First-principles data

r2SCAN+U gives MgNiO₃ [P6₃22] a volume of the unit cell of 98.80 Å³, a number of formula units Z of 2 and a volume per atom of 9.880 Å³.